With DFT-r2SCAN, we obtain for YMgPt4Al2 (R-3m) a states at Fermi level with spin-orbit coupling of 0.47 per eV per atom and a cohesive energy with spin-orbit coupling of 5.25 eV/atom.